Task: estimate the r2SCAN+U result for CoZrF6 in R-3m.
Answer: average spin moment per Co atom including induced moments 3 Bohr magnetons

Task: estimate the r2SCAN shifted to the HSE06 gap result for Cu3OF5 in Pc.
Answer: computed absorption onset relative to the band gap 0.06 eV, photon energy at which the direct absorption coefficient reaches 10 μm⁻¹ 2.22 eV, α_dir(589 nm) 0.00 per μm and η_max of an ideal 0.5 μm thick solar cell (direct transitions only) 18.9 %